Calculated properties

Task: estimate the DFT-r2SCAN result for the (111) surface of Ni14Pd2B (I4/mmm) (slab: large).
Answer: adsorption energy of NH3 by r2SCAN -1.38 eV